* CoPW (P2$_1$/m, no. 11): r²SCAN ρλ figure of merit along the worst transport axis 49.2 ×10⁻¹⁶ Ω m²
* HfN$_4$TiZr$_2$ (P2/m, no. 10): r²SCAN ρλ figure of merit along the worst transport axis 8.07 ×10⁻¹⁶ Ω m²
* P$_3$Y$_4$ (R-3m, no. 166): r²SCAN+rVV10 ρλ figure of merit along the worst transport axis 191 ×10⁻¹⁶ Ω m²
* La3Ni4As4 (Immm): r²SCAN ρλ figure of merit along the worst transport axis 92.0 ×10⁻¹⁶ Ω m²